La3Mn2O12SrTa2 (P1) was studied in r2SCAN, where its unit cell volume (Z = 1) equals 265.0 Å³ and its volume per atom equals 13.25 Å³.
Co3O8Zn2 (C2/m) was studied in r2SCAN, where its unit cell volume equals 252.7 Å³ and its number of atoms in the cell equals 26.
Within PET-OMAD-S (machine-learned potential), O3-CoLiO2 is found to have a cell volume (hexagonal axes, 12 atoms) of 94.68 Å³.
Within r²SCAN+rVV10, Rb3In2P3 (P-62m) is found to have a unit-cell volume (8 atoms) of 257.8 Å³ and a volume per atom of 32.23 Å³.
CsHNaP (P3m1) was studied in PBEsol+D4, where its conventional cell volume equals 102.3 Å³ and its number of formula units Z equals 1.
Ga6InN8Y (P-42m) was studied in PBE, where its volume of the conventional unit cell equals 208.7 Å³ and its number of formula units Z equals 1.
Within PET-OMAD-S (machine-learned potential), BaSrAu4Ag2Zn4 (C2/m) is found to have a cell volume V (24 atoms) of 497.1 Å³.
1T-Te2Ti was studied in rev-vdW-DF2, where its cell volume V (Z = 1) equals 79.62 Å³ and its volume per atom equals 26.54 Å³.
B1 CZr was studied in HISS+SOC, where its volume of the conventional unit cell equals 102.9 Å³ and its number of atoms in the cell equals 8.
Within vdW-DF-cx, LiSe2Y (P4/mmm) is found to have a unit cell volume (Z = 1) of 90.19 Å³.
CoFeGaZr (F-43m) was studied in PET-OMat-S (machine-learned potential), where its volume of the conventional unit cell (16 atoms) equals 220.7 Å³.
AuFeNi2 (P4/mmm) was studied in r2SCAN, where its cell volume equals 50.84 Å³, its number of formula units Z equals 1 and its volume per atom equals 12.71 Å³.
Ag5Si3 (C2/m) was studied in PBEsol, where its unit cell volume (16 atoms) equals 267.4 Å³ and its volume per atom equals 16.71 Å³.
Within r2SCAN, TiAu2Zn2 (Cmcm) is found to have a unit cell volume of 317.0 Å³ and a number of formula units Z of 4.
Within PET-OMat-S (machine-learned potential), PtTiCu2 (Cmmm) is found to have a volume of the unit cell of 111.8 Å³ and a number of atoms in the cell of 8.
Within r2SCAN, Zr2MnZn (P4/mmm) is found to have a cell volume (Z = 1) of 69.20 Å³.
Within rev-vdW-DF2, B4Co2LaRu2Y (C222) is found to have a volume of the conventional unit cell of 277.0 Å³, a number of formula units Z of 2 and a volume per atom of 13.85 Å³.
B2CoTa2 (P4/mbm) was studied in PBEsol, where its conventional cell volume equals 109.3 Å³, its number of formula units Z equals 2 and its volume per atom equals 10.93 Å³.
rock salt CTi was studied in r2SCAN, where its unit-cell volume equals 81.32 Å³ and its number of formula units Z equals 4.
Within PBEsol, MgAgF3 (R-3) is found to have a conventional cell volume (hexagonal axes, 30 atoms) of 400.1 Å³ and a volume per atom of 13.34 Å³.
Cu2O (Pn-3m) was studied in PET-MAD-S 1.6 (machine-learned potential), where its unit-cell volume (Z = 2) equals 76.32 Å³ and its volume per atom equals 12.72 Å³.
Within r2SCAN, HfNi4Cu (P63mc) is found to have a unit cell volume (12 atoms) of 146.9 Å³.
AsCa2Pd3 (R-3m) was studied in r2SCAN, where its conventional cell volume (hexagonal axes, Z = 3) equals 337.9 Å³.
CaSbBr (Fmmm) was studied in PET-MAD-S 1.6 (machine-learned potential), where its unit cell volume (Z = 8) equals 697.7 Å³.
Within r²SCAN+rVV10, La4Ni2Te8Th (I-4) is found to have a volume of the conventional unit cell of 897.0 Å³ and a number of atoms in the cell of 30.
Within PBE+D3(BJ), BiSbS3 (R3m) is found to have a volume of the unit cell (hexagonal axes) of 368.7 Å³ and a number of formula units Z of 3.
AgAuIn2Pd (P3m1) was studied in HISS, where its unit cell volume equals 101.2 Å³ and its number of formula units Z equals 1.
Within r2SCAN, Ba3CuRu2O9 (C2/m) is found to have a cell volume V of 392.4 Å³ and a number of atoms in the cell of 30.
Mg3O4Zn (Pm-3m) was studied in rigid-ion Morse (force field), where its unit cell volume equals 75.28 Å³ and its number of atoms in the cell equals 8.
Cs2NbVBr6 (P-3m1) was studied in r²SCAN+U, where its cell volume V equals 337.9 Å³, its number of formula units Z equals 1 and its volume per atom equals 33.79 Å³.
Within MACE-MPA-0 (machine-learned potential), Rb3Ge3BrCl2I6 (Cm) is found to have a volume of the unit cell (30 atoms) of 1262 Å³ and a volume per atom of 42.06 Å³.
CSi7 (Cm) was studied in GFN1-xTB (tight binding), where its cell volume V equals 302.1 Å³, its number of formula units Z equals 2 and its volume per atom equals 18.88 Å³.